Computed values

According to DFT-r2SCAN, the (01-11) surface of TlBa6Lu2Ta3O18 [P-3] has a surface energy of 1.18 J/m^2.